Calculated properties

formula & functional & mean linear expansion coefficient α at 300 K [×10⁻⁶ K⁻¹] & macroscopic Grüneisen parameter at 300 K & C$_p$(300 K) [J/(mol K)] & S at 298.15 K [J/(mol K)] & experimental value \\
\hline
face-centered cubic ruthenium (Ru) & PBEsol & 7.580 & 2.598 & 24.67 & 31.11 & Ru (P63/mmc): linear thermal expansion coefficient = 6.4 10⁻⁶/K (298 K), heat capacity = 24.1 J/(mol K) (293 K), standard entropy = 6.839 cal/(mol K) (298.15 K) \\